First-principles data

LaPdAs (space group P6_3/mmc, #194) by r2SCAN meta-GGA => stiffness coefficient c11 183 GPa, stiffness coefficient c12 96.6 GPa, stiffness coefficient c13 56.6 GPa, stiffness coefficient c33 131 GPa, stiffness coefficient c44 37.1 GPa
La3Mg7Ge4 (space group C2/m) by r2SCAN meta-GGA => stiffness coefficient c44 53.6 GPa, stiffness coefficient c55 30.8 GPa, stiffness coefficient c66 49.4 GPa, stiffness coefficient c15 -4.6 GPa, stiffness coefficient c25 0.9 GPa, stiffness coefficient c35 2.3 GPa
CuIn5Se8 (space group C2, #5) by r2SCAN+rVV10 => stiffness coefficient c46 0.1 GPa
La2MgGa (space group P4/mmm, #123) by r2SCAN meta-GGA => stiffness coefficient c11 59.4 GPa, stiffness coefficient c12 35.1 GPa, stiffness coefficient c13 34.9 GPa, stiffness coefficient c33 47.0 GPa, stiffness coefficient c44 34.0 GPa, stiffness coefficient c66 33.4 GPa
V2O5 (space group Cc, #9) by r2SCAN meta-GGA => stiffness coefficient c11 160 GPa, stiffness coefficient c12 39.5 GPa, stiffness coefficient c13 38.1 GPa, stiffness coefficient c22 46.2 GPa, stiffness coefficient c23 1.5 GPa, stiffness coefficient c33 53.2 GPa
Sc3HfNi4 (space group I4/mmm, #139) by r2SCAN meta-GGA => stiffness coefficient c11 196 GPa, stiffness coefficient c12 92.0 GPa, stiffness coefficient c13 90.9 GPa, stiffness coefficient c33 195 GPa, stiffness coefficient c44 51.2 GPa, stiffness coefficient c66 50.2 GPa
CoBe5 (space group F-43m, #216) by r2SCAN meta-GGA => stiffness coefficient c11 334 GPa, stiffness coefficient c12 64.3 GPa, stiffness coefficient c44 153 GPa
MgAg4Bi (space group F-43m, #216) by r2SCAN meta-GGA => stiffness coefficient c11 101 GPa, stiffness coefficient c12 66.8 GPa, stiffness coefficient c44 25.5 GPa
NbNi9As2 (space group P4/mmm, #123) by r2SCAN meta-GGA => stiffness coefficient c11 295 GPa, stiffness coefficient c12 163 GPa, stiffness coefficient c13 157 GPa, stiffness coefficient c33 277 GPa, stiffness coefficient c44 79.5 GPa, stiffness coefficient c66 98.3 GPa
SrFeAgP (space group P4/nmm) by r2SCAN meta-GGA => stiffness coefficient c11 115 GPa, stiffness coefficient c12 41.5 GPa, stiffness coefficient c13 32.7 GPa, stiffness coefficient c33 83.1 GPa, stiffness coefficient c44 12.6 GPa, stiffness coefficient c66 57.3 GPa
Mn2CuAl3 (space group Cmmm) by r2SCAN meta-GGA => stiffness coefficient c44 108 GPa, stiffness coefficient c55 113 GPa, stiffness coefficient c66 94.8 GPa
Tb(SO4)F·H2O (space group P2_1/c, #14) by r2SCAN meta-GGA => stiffness coefficient c11 105 GPa, stiffness coefficient c12 27.8 GPa, stiffness coefficient c13 49.9 GPa, stiffness coefficient c22 130 GPa, stiffness coefficient c23 33.1 GPa, stiffness coefficient c33 109 GPa
Zr2Cu3Zn (space group P6_3/mmc, #194) by r2SCAN meta-GGA => stiffness coefficient c11 201 GPa, stiffness coefficient c12 83.1 GPa, stiffness coefficient c13 74.4 GPa, stiffness coefficient c33 192 GPa, stiffness coefficient c44 52.7 GPa
Zr2PtAu (space group P2_1/m, #11) by r2SCAN meta-GGA => stiffness coefficient c44 75.2 GPa, stiffness coefficient c55 36.7 GPa, stiffness coefficient c66 84.2 GPa, stiffness coefficient c15 35.8 GPa, stiffness coefficient c25 -4.3 GPa, stiffness coefficient c35 -15.9 GPa
Ca3Mg2 (space group P4/mbm, #127) by r2SCAN meta-GGA => stiffness coefficient c11 36.3 GPa, stiffness coefficient c12 17.2 GPa, stiffness coefficient c13 20.2 GPa, stiffness coefficient c33 27.6 GPa, stiffness coefficient c44 19.0 GPa, stiffness coefficient c66 12.9 GPa
MnHP2O7 (space group P2_1/c, #14) by r2SCAN+U => stiffness coefficient c46 -0.3 GPa
FeNi3Pt (space group P-1, #2) by r2SCAN meta-GGA => stiffness coefficient c24 -22.9 GPa, stiffness coefficient c25 -13.3 GPa, stiffness coefficient c26 -11.5 GPa, stiffness coefficient c34 10.6 GPa, stiffness coefficient c35 24.4 GPa, stiffness coefficient c36 -27.2 GPa
C17H19NO2 (space group P2_1, #4) by r2SCAN+rVV10 => stiffness coefficient c44 10.8 GPa, stiffness coefficient c55 5.2 GPa, stiffness coefficient c66 7.0 GPa, stiffness coefficient c15 1.1 GPa, stiffness coefficient c25 -1.0 GPa, stiffness coefficient c35 2.1 GPa
WMo3B4 (space group Imm2, #44) by r2SCAN meta-GGA => stiffness coefficient c44 232 GPa, stiffness coefficient c55 230 GPa, stiffness coefficient c66 260 GPa
SrZnHf2N4 (space group Cmcm, #63) by r2SCAN meta-GGA => stiffness coefficient c44 96.3 GPa, stiffness coefficient c55 109 GPa, stiffness coefficient c66 75.6 GPa
Sc4Rh2AgIn (space group R-3m, #166) by r2SCAN meta-GGA => stiffness coefficient c11 160 GPa, stiffness coefficient c12 91.4 GPa, stiffness coefficient c13 85.6 GPa, stiffness coefficient c33 161 GPa, stiffness coefficient c44 26.3 GPa, stiffness coefficient c14 -4.3 GPa
Ce2Ni3Si5 (space group Ibam, #72) by r2SCAN meta-GGA => stiffness coefficient c11 225 GPa, stiffness coefficient c12 89.4 GPa, stiffness coefficient c13 89.9 GPa, stiffness coefficient c22 214 GPa, stiffness coefficient c23 73.7 GPa, stiffness coefficient c33 206 GPa
orthorhombic CuGeO3 (space group Pmma) by r2SCAN+rVV10 => stiffness coefficient c44 33.9 GPa, stiffness coefficient c55 28.7 GPa, stiffness coefficient c66 37.9 GPa
RbV(HPO3)2 (space group Cmc2_1, #36) by r2SCAN+U => stiffness coefficient c11 176 GPa, stiffness coefficient c12 57.7 GPa, stiffness coefficient c13 22.5 GPa, stiffness coefficient c22 162 GPa, stiffness coefficient c23 23.0 GPa, stiffness coefficient c33 39.8 GPa